First-principles data

With r2SCAN-L, we obtain for BeCd3Te4 (Cm) a volume of the conventional unit cell of 510.2 Å³ and a number of formula units Z of 2.

Calculations on trigonal Bi₄As₂S₃ (P-3m1, trigonal) with r2SCAN+rVV10 yield a volume of the conventional unit cell of 243.8 Å³ and a number of formula units Z of 1.

With r2SCAN, we obtain for Nd4Cd15S21 (P31m) a volume of the conventional unit cell (Z = 1) of 1052 Å³ and a volume per atom of 26.31 Å³.

With PBEsol, we obtain for orthorhombic CoNi₂AgAl₄ intermetallic (Pmmm, orthorhombic) a volume of the conventional unit cell of 101.4 Å³ and a number of formula units Z of 1.